Simulation summary

[r2SCAN] Mg6Zn5Al in Cmmm: Re ε_r at 633 nm wavelength = -20, Im(ε) at 633 nm = 15
[r2SCAN] VLi2TeO6 in Pnn2: zz component of the V electric-field-gradient tensor in its principal axis system = 10.2 ×10²¹ V/m², electric field gradient asymmetry η at the vanadium nucleus = 0.12, abs(C_Q) for V = 12.8 MHz, highest V NQR frequency = 2.75 MHz, zz component of the Te electric-field-gradient tensor in its principal axis system = -4.18 ×10²¹ V/m², electric field gradient asymmetry η at the tellurium nucleus = 0.23